Computed values

Q: What does PET-OMat-S (machine-learned potential) give for Ti4V2Co5Ir (Cm)?
A: The arithmetic mean of the Voigt and Reuss shear moduli is 57.71 GPa, the E_Hill is 155.9 GPa, the maximum zone-centre vibrational frequency of the computational cell is 306.4 cm⁻¹, the formation energy referenced to the Immm phases of Ti6Co5Ir and V6Co5Ir is 10.36 meV/atom, the Poisson's ratio (Hill) is 0.351 and the longitudinal acoustic velocity (polycrystalline average) is 5.557 km s⁻¹.

Q: What does HSE06+SOC give for conduction electrons in Li5TaO5 (C2/m)?
A: The S (600 K, doping 1e+18 cm⁻³) is -722 uV/K, the S (600 K, doping 1e+19 cm⁻³) is -524 uV/K, the S (600 K, doping 1e+20 cm⁻³) is -326 uV/K and the S (600 K, doping 1e+21 cm⁻³) is -136 uV/K.

Q: What does r2SCAN give for Fe2AlSi (P4/mmm)?
A: The unscreened intraband plasma energy is 5.17 eV, the lowest principal unscreened plasma frequency is 4.80 eV, the fraction of incident sunlight absorbed by an opaque specimen is 50 %, the visible light transmission (VLT) through a 10 nm film is 26 % and the mean interband ε″ (800–2500 nm) is 7.5.

Task: estimate the r2SCAN+rVV10 result for Sb2AsTe (R-3m).
Answer: unscreened intraband plasma energy 9.50 eV, −ε′/ε″ (633 nm) 2.9, fraction of incident sunlight absorbed by an opaque specimen 9 %, visible light transmission (VLT) through a 10 nm film 18 % and mean interband ε″ (800–2500 nm) 59

Q: What does r2SCAN give for MnNi4Al6 (Immm)?
A: The bulk elastic modulus is 140 GPa.

Task: estimate the optB88-vdW result for neutral S_{Cl} in AlSCl (P21/m) (48-atom cell, μi = μi(pure element)) (remark: doubtful: it includes the strain energy of another functional's geometry).
Answer: defect formation enthalpy ΔHf 2.64 eV

Q: What does r2SCAN give for Tl3InCu2Cl4Br4 (Amm2)?
A: The calculated band-gap energy is 0.00 eV.

Q: What does r2SCAN give for Ni4GeSb (Cmcm)?
A: The Ni 3d PDOS at EF (states/eV/Ni atom) is 0.66, the Ge 4s PDOS at EF (states/eV/Ge atom) is 0.036, the Ge 4p PDOS at EF (states/eV/Ge atom) is 0.37, the Sb 5s PDOS at EF (states/eV/Sb atom) is 0.052 and the Sb 5p PDOS at EF (states/eV/Sb atom) is 0.34.

Q: What does LDA give for Ba3PtO4 (I4/mmm) (biaxially strained by +1% in the (001) plane, cell otherwise fixed)?
A: The lowest q = 0 optical phonon frequency ν_opt (minus sign if imaginary) is 35.71 cm⁻¹.

Task: estimate the r2SCAN+rVV10 result for Mg2In4Bi3 (P-1).
Answer: number of electrons in occupied 5s states per In atom 1.4, EF-referenced center of mass of the occupied In 5s partial DOS -4.84 eV, number of electrons in occupied 5p states per In atom 1.9, number of electrons in occupied 6s states per Bi atom 1.8, EF-referenced center of mass of the occupied Bi 6s partial DOS -10.84 eV and number of electrons in occupied 6p states per Bi atom 3.6

Task: estimate the HSE06+SOC result for holes in AgRhF4 (P21/c).
Answer: maximum power factor divided by relaxation time at 300 K 8.2 ×10¹⁰ W/(m K² s), maximum power factor divided by relaxation time at 600 K 18 ×10¹⁰ W/(m K² s) and maximum power factor divided by relaxation time at 900 K 23 ×10¹⁰ W/(m K² s)

Task: estimate the PBEsol result for ordered In0.5Ga0.5As (P3m1) (superlattice with a 1 + 1 repeat).
Answer: bulk elastic modulus 60 GPa

Q: What does r2SCAN+rVV10 give for trigonal TiS2(0001) with an InSe(0001) [P-6m2] overlayer?
A: The work of separation is 0.251 J/m², the minimum interfacial distance is 3.42 Å and the dipole potential step across the interface is -0.369 eV.

Task: estimate the r2SCAN shifted to the HSE06 gap result for Sr2NiNpS5 (Cmc21).
Answer: calculated energy difference ΔE (absorption onset minus band gap) 0.05 eV, optical absorption edge at 10 μm⁻¹ (direct transitions only) 2.51 eV, direct absorption coefficient at 589 nm 2.6 per μm and photovoltaic efficiency limit of a 0.5 μm film from direct optical transitions 21.2 %

Q: What does r2SCAN+rVV10 give for Ce2NiSiI2 (P3m1)?
A: The effective mass of electrons is 5.70 m_e.

Task: estimate the r2SCAN result for LiAc4CuO8 (Cmmm).
Answer: E above hull 14 meV/atom, cohesive energy (E_coh) 5.96 eV/atom, D_calc 8.26 g/cm³ and energy of formation including the spin-orbit interaction -2.939 eV/atom

Q: What does r2SCAN with HSE06 band edges give for N on O's site in YBiO3 (R3c) (in the growth that favours it most) (remark: further charges may be stable)?
A: The midgap formation energy is 2.85 eV.

Task: estimate the r2SCAN result for RbAgF4 (I4/mcm).
Answer: formation enthalpy -1.92 eV/atom

Q: What does r2SCAN+rVV10 give for Rb2Pa2Te5 (Cmce)?
A: The b-axis electron effective mass is 0.79 m_e, the me* along c is 1.5 m_e and the conduction-band effective mass along a is 39 m_e.

Task: estimate the r2SCAN result for YRh3Cu2 (P6/mmm).
Answer: net magnetic moment μ 0.00 Bohr magnetons per atom

Q: What does HSE06 give for migration of the antimony interstitial in Sc2O3 (Ia-3) (bixbyite, q=+5) (remark: r2SCAN's barrier changed by +0.54 eV from the smaller supercell to the larger, so it may not be converged in the cell's size)?
A: The 3D migration energy barrier Em is 3.07 eV.

Q: What does PBEsol give for the (11-22) face of Hf5Si3N (P63/mcm)?
A: The E_surf is 2.17 J/m².

Task: estimate the r2SCAN+rVV10 result for Fr2Rb2CuO2 (C2/m).
Answer: number of electrons in occupied 4p states per Rb atom 5.9, EF-referenced center of mass of the occupied Rb 4p partial DOS -12.58 eV, number of electrons in occupied 3d states per Cu atom 9.5, EF-referenced center of mass of the occupied Cu 3d partial DOS -2.72 eV, number of electrons in occupied 2p states per O atom 5.3 and EF-referenced center of mass of the occupied O 2p partial DOS -3.15 eV

Q: What does HSE12s give for Y3PdAg2 (P-3m1)?
A: The mean atomic volume is 23.4 Å^3/atom.